Computed values

r2SCAN meta-GGA run on Ba3Sr2Ca3 [Pmmn] finished: site moments (Sr) = -0.04 μB
r2SCAN with spin–orbit coupling run on SrBiO3 [R3], holes (remark: The holes are so heavy that they may hop rather than move in bands, which the calculation assumes) finished: Seebeck coefficient at 900 K (doping 1e+18 per cm³) = 856 μV/K, Seebeck coefficient at 900 K (doping 1e+19 per cm³) = 658 μV/K, Seebeck coefficient at 900 K (doping 1e+20 per cm³) = 459 μV/K, Seebeck coefficient at 900 K (doping 1e+21 per cm³) = 256 μV/K
RPA+ on HSE06's orbitals run on polar orthorhombic hafnium(IV) oxide, P_i migration, q = -1 (remark: this method missed its lab check) finished: migration barrier (along [1 0 0]) = 0.69 eV
GGA-PBEsol run on Lu3MoO6 [R-3] (remark: doubtful) finished: formation energy = -3.0 eV per atom
PET-OMat-S (machine-learned potential) run on Ru4Ta3NbC6 [P1] finished: volume = 12 Å³ per atom
r2SCAN meta-GGA run on Y2MgCu9 [R-3m] finished: volume = 15 Å³ per atom
GGA-PBEsol run on Pb2HfZrO6 [Amm2], (1+1) SL finished: formation energy = -2.5 eV per atom
r2SCAN meta-GGA run on ZrNb2Al [P4/mmm] finished: plasma frequency = 4.45 eV, rms Fermi velocity = 3.79 ×10⁵ m/s, resistivity times mean free path = 10.6 ×10⁻¹⁶ Ω m², lowest plasma frequency = 3.82 eV, highest plasma frequency = 4.73 eV, resistivity times mean free path along best axis = 9.97 ×10⁻¹⁶ Ω m²